Computed values

We ran HSE06+SOC on orthorhombic Sr2ZnAsP (#36) and found that its n_i(900 K) is 5.1e+15 cm^-3.
When orthorhombic TiP2S6 (#43) is calculated with r2SCAN+SOC, the n_i(900 K) is 4.3e+16 cm^-3.
When Sr2Cu2ZrS5 (C2/m) is calculated with r2SCAN+SOC (remark: The undoped crystal's own electrons and holes change the coefficient by 10 μV/K or more up to 10¹⁸ per cm³ at 300 K, up to 10¹⁹ at 600 K and up to 10²⁰ at 900 K, and the second set's often at heavier doping and lower temperature too. Those values, of which some even have their sign reversed, hang on the gap, and on giving electrons and holes the same relaxation time. r2SCAN usually makes a gap too narrow. HSE06 gives these bands a gap of 0.91 eV), the n_i(300 K) is 7.4e+16 cm^-3, the n_i(600 K) is 4.5e+18 cm^-3 and the n_i(900 K) is 2.6e+19 cm^-3.
We ran r2SCAN+SOC on trigonal BaMg5Sb4 (#164) (remark: The undoped crystal's own electrons and holes change the coefficient by 10 μV/K or more up to 10¹⁸ per cm³ at 600 K and up to 10¹⁹ at 900 K, and the second set's often at heavier doping and lower temperature too. Those values, of which some even have their sign reversed, hang on the gap, and on giving electrons and holes the same relaxation time. r2SCAN usually makes a gap too narrow. HSE06 gives these bands a gap of 0.65 eV) and found that its n_i(300 K) is 1.1e+14 cm^-3, its n_i(600 K) is 1.2e+17 cm^-3 and its n_i(900 K) is 1.8e+18 cm^-3.
When monoclinic Hf2ZrSe6 (#12) is calculated with HSE06+SOC, the n_i(600 K) is 3.3e+16 cm^-3 and the n_i(900 K) is 8.4e+17 cm^-3.
We ran r2SCAN+SOC on alpha-LaS2 (remark: The undoped crystal's own electrons and holes change the coefficient by 10 μV/K or more up to 10¹⁸ per cm³ at 900 K, and the second set's often at heavier doping and lower temperature too. Those values hang on the gap, and on giving electrons and holes the same relaxation time. r2SCAN usually makes a gap too narrow. HSE06 gives these bands a gap of 1.33 eV) and found that its n_i(600 K) is 7.7e+15 cm^-3 and its n_i(900 K) is 2.8e+17 cm^-3.
We ran r2SCAN+SOC on BaCu4As2 (R-3m) (remark: The undoped crystal's own electrons and holes change the coefficient by 10 μV/K or more up to 10²¹ per cm³ at 300 K, up to 10²¹ at 600 K and up to 10²¹ at 900 K, and the second set's often at heavier doping and lower temperature too. Those values, of which some even have their sign reversed, hang on the overlap, and on giving electrons and holes the same relaxation time. r2SCAN can close a real gap) and found that its n_i(300 K) is 1.4e+21 cm^-3, its n_i(600 K) is 1.5e+21 cm^-3 and its n_i(900 K) is 1.6e+21 cm^-3.
When Cu2WTe4 (I-42m) is calculated with HSE06+SOC, the n_i(600 K) is 9.8e+15 cm^-3 and the n_i(900 K) is 5.1e+17 cm^-3.
When rhombohedral Ag3SeO3F3 (#146) is calculated with HSE06+SOC, the n_i(600 K) is 2.1e+16 cm^-3 and the n_i(900 K) is 8.4e+17 cm^-3.
We ran r2SCAN+SOC on trigonal LiSmCu2P2 (#164) (remark: The undoped crystal's own electrons and holes change the coefficient by 10 μV/K or more up to 10²¹ per cm³ at 300 K, up to 10²¹ at 600 K and up to 10²¹ at 900 K, and the second set's often at heavier doping and lower temperature too. Those values, of which some even have their sign reversed, hang on the overlap, and on giving electrons and holes the same relaxation time. r2SCAN can close a real gap. In the DFT code and without spin-orbit coupling, HSE06 gives these bands no gap) and found that its n_i(300 K) is 3.6e+20 cm^-3, its n_i(600 K) is 3.8e+20 cm^-3 and its n_i(900 K) is 4.3e+20 cm^-3.
When cubic Cs2SnI6 (#225) is calculated with HSE06+SOC, the n_i(600 K) is 7.8e+16 cm^-3 and the n_i(900 K) is 1.3e+18 cm^-3.
When monoclinic SrP3 (#12) is calculated with r2SCAN+SOC (remark: The undoped crystal's own electrons and holes change the coefficient by 10 μV/K or more up to 10¹⁸ per cm³ at 600 K and up to 10¹⁹ at 900 K, and the second set's often at heavier doping and lower temperature too. Those values, of which some even have their sign reversed, hang on the gap, and on giving electrons and holes the same relaxation time. r2SCAN usually makes a gap too narrow. HSE06 gives these bands a gap of 0.96 eV), the n_i(300 K) is 3.5e+14 cm^-3, the n_i(600 K) is 3.1e+17 cm^-3 and the n_i(900 K) is 3.9e+18 cm^-3.
When orthorhombic PtSiSb (#61) is calculated with r2SCAN+SOC (remark: The undoped crystal's own electrons and holes change the coefficient by 10 μV/K or more up to 10¹⁸ per cm³ at 300 K, up to 10¹⁹ at 600 K and up to 10²⁰ at 900 K, and the second set's often at heavier doping and lower temperature too. Those values hang on the gap, and on giving electrons and holes the same relaxation time. HSE06 gives these bands a gap of 0.40 eV), the n_i(300 K) is 3.2e+17 cm^-3, the n_i(600 K) is 9.5e+18 cm^-3 and the n_i(900 K) is 4e+19 cm^-3.
We ran HSE06+SOC on monoclinic Ge3Te2Se (#12) and found that its n_i(300 K) is 3.2e+15 cm^-3, its n_i(600 K) is 4.8e+17 cm^-3 and its n_i(900 K) is 5.1e+18 cm^-3.
When Ba2InAsS5 (Cmc21) is calculated with r2SCAN+SOC, the n_i(900 K) is 1.9e+16 cm^-3.
We ran HSE06+SOC on trigonal CaCd2Sb2 (#164) and found that its n_i(300 K) is 7.9e+13 cm^-3, its n_i(600 K) is 8.8e+16 cm^-3 and its n_i(900 K) is 1.3e+18 cm^-3.
When tetragonal BaMg2Sn2 (#129) is calculated with HSE06+SOC, the n_i(300 K) is 6.1e+20 cm^-3, the n_i(600 K) is 6.1e+20 cm^-3 and the n_i(900 K) is 6.4e+20 cm^-3.
When TlSmSe2 (R-3m) is calculated with HSE, the n_i(900 K) is 2.3e+15 cm^-3.
When rhombohedral KNdTe2 (#166) is calculated with r2SCAN+SOC, the n_i(600 K) is 3.4e+14 cm^-3 and the n_i(900 K) is 4e+16 cm^-3.
When Pt5InAs (P4/mmm) is calculated with HSE06+SOC, the n_i(300 K) is 1.2e+21 cm^-3, the n_i(600 K) is 1.2e+21 cm^-3 and the n_i(900 K) is 1.3e+21 cm^-3.
When monoclinic Ag2CdSiSe3S (#8) is calculated with r2SCAN+SOC (remark: The undoped crystal's own electrons and holes change the coefficient by 10 μV/K or more up to 10¹⁸ per cm³ at 900 K, and the second set's often at heavier doping and lower temperature too. Those values hang on the gap, and on giving electrons and holes the same relaxation time. r2SCAN usually makes a gap too narrow. HSE06 gives these bands a gap of 1.51 eV), the n_i(600 K) is 3.3e+15 cm^-3 and the n_i(900 K) is 1.4e+17 cm^-3.
We ran r2SCAN+SOC on orthorhombic Ag2GeSe2S (#36) (remark: The undoped crystal's own electrons and holes change the coefficient by 10 μV/K or more up to 10¹⁸ per cm³ at 600 K and up to 10¹⁹ at 900 K, and the second set's often at heavier doping and lower temperature too. Those values, of which some even have their sign reversed, hang on the gap, and on giving electrons and holes the same relaxation time. r2SCAN usually makes a gap too narrow. HSE06 gives these bands a gap of 1.05 eV) and found that its n_i(300 K) is 6.1e+14 cm^-3, its n_i(600 K) is 1.9e+17 cm^-3 and its n_i(900 K) is 1.9e+18 cm^-3.
We ran r2SCAN+SOC on cubic ordered CdTe0.25Se0.75 (#215) (remark: The undoped crystal's own electrons and holes change the coefficient by 10 μV/K or more up to 10¹⁸ per cm³ at 900 K, and the second set's often at heavier doping and lower temperature too. Those values hang on the gap, and on giving electrons and holes the same relaxation time. r2SCAN usually makes a gap too narrow. HSE06 gives these bands a gap of 1.21 eV) and found that its n_i(600 K) is 5e+15 cm^-3 and its n_i(900 K) is 1.4e+17 cm^-3.
We ran HSE06+SOC on half-Heusler HfRhSb (#216) and found that its n_i(900 K) is 3.3e+16 cm^-3.
We ran r2SCAN+SOC on monoclinic Ag4HgGe2S7 (#9) (remark: The undoped crystal's own electrons and holes change the coefficient by 10 μV/K or more up to 10¹⁹ per cm³ at 900 K, and the second set's often at heavier doping and lower temperature too. Those values, of which some even have their sign reversed, hang on the gap, and on giving electrons and holes the same relaxation time. r2SCAN usually makes a gap too narrow. HSE06 gives these bands a gap of 1.62 eV) and found that its n_i(600 K) is 6.2e+15 cm^-3 and its n_i(900 K) is 2.5e+17 cm^-3.
We ran r2SCAN+SOC on orthorhombic YbIn2Se4 (#66) (remark: The undoped crystal's own electrons and holes change the coefficient by 10 μV/K or more up to 10²¹ per cm³ at 300 K, up to 10²¹ at 600 K and up to 10²¹ at 900 K, and the second set's often at heavier doping and lower temperature too. Those values, of which some even have their sign reversed, hang on the overlap, and on giving electrons and holes the same relaxation time. r2SCAN can close a real gap. HSE06 gives these bands a gap of 0.88 eV; The holes are so heavy that they may hop rather than move in bands, which the calculation assumes) and found that its n_i(300 K) is 5.5e+20 cm^-3, its n_i(600 K) is 1.2e+21 cm^-3 and its n_i(900 K) is 1.8e+21 cm^-3.
We ran r2SCAN+SOC on monoclinic CuCdGaS3 (#8) (remark: The undoped crystal's own electrons and holes change the coefficient by 10 μV/K or more up to 10¹⁸ per cm³ at 600 K and up to 10¹⁹ at 900 K, and the second set's often at heavier doping and lower temperature too. Those values, of which some even have their sign reversed, hang on the gap, and on giving electrons and holes the same relaxation time. r2SCAN usually makes a gap too narrow. HSE06 gives these bands a gap of 1.42 eV) and found that its n_i(600 K) is 1.5e+17 cm^-3 and its n_i(900 K) is 1.7e+18 cm^-3.
We ran HSE06+SOC on diamond-cubic Ge (Fd-3m) and found that its n_i(600 K) is 3.2e+16 cm^-3 and its n_i(900 K) is 6.2e+17 cm^-3.
We ran HSE06+SOC on Ta2NiSe5 (Cmcm) and found that its n_i(300 K) is 1.2e+20 cm^-3, its n_i(600 K) is 2.1e+20 cm^-3 and its n_i(900 K) is 2.9e+20 cm^-3.
We ran HSE06+SOC on trigonal Li3YBi2 (#164) and found that its n_i(300 K) is 1.2e+20 cm^-3, its n_i(600 K) is 1.4e+20 cm^-3 and its n_i(900 K) is 1.8e+20 cm^-3.
When cubic HfAuIn (#216) is calculated with HSE06+SOC, the n_i(300 K) is 2.1e+15 cm^-3, the n_i(600 K) is 8.2e+17 cm^-3 and the n_i(900 K) is 7.8e+18 cm^-3.
We ran HSE on cubic DyRh3C (#221) and found that its n_i(300 K) is 6.7e+20 cm^-3, its n_i(600 K) is 6.9e+20 cm^-3 and its n_i(900 K) is 7.4e+20 cm^-3.